DFT results

When Au(100) [Fm-3m] on top of ScN(100) [Fm-3m] is calculated with r²SCAN+rVV10 (remark: this method failed a lab check: work of separation), the work of separation is 1.27 J/m². When Al3Sc(111) on WO3(010) (monoclinic tungsten trioxide structure) is calculated with r²SCAN+rVV10 (remark: this method failed its lab check), the work of separation is 1.67 J/m², the work of adhesion (at most twice the metal's surface energy) is 1.67 J/m² and the contact angle is 83 degrees. We ran r²SCAN+rVV10 on BaO(100) [Fm-3m] on top of Ba2CaWO6(110) [I4/m] and found that its work of separation is 0.969 J/m², its shortest distance across is 1.89 Å and its interface dipole is -1.36 eV. When RbSmSe2(10-14) [R-3m] on top of AlSb(110) [F-43m] is calculated with r²SCAN+rVV10, the work of separation is 0.535 J/m², the shortest distance across is 2.45 Å and the interface dipole is -1.30 eV. We ran r²SCAN+rVV10 on R-3c CaCO3(10-11) on Pna21 CdP2(110), fit 2 and found that its work of separation is 0.728 J/m², its shortest distance across is 2.38 Å and its interface dipole is -1.04 eV. We ran r²SCAN+rVV10 on NbSb2(20-1) [C2/m] on top of Ti(10-10) [P6_3/mmc] and found that its work of separation is 3.30 J/m², its shortest distance across is 2.70 Å and its contact potential is 0.85 eV. We ran r²SCAN+rVV10 on P42/nmc HgI2(001) on P63/mmc WSe2(0001) and found that its work of separation is 0.216 J/m², its shortest distance across is 3.65 Å and its interface dipole is 0.0115 eV. We ran r²SCAN+rVV10 on Ni(111) on a Ti-terminated PbTiO3(100) (tetragonal perovskite type) substrate (remark: this method failed a lab check: a work of adhesion's change between two substrates) and found that its work of separation is 1.71 J/m², its work of adhesion (at most twice the metal's surface energy) is 1.71 J/m² and its contact angle is 108 degrees.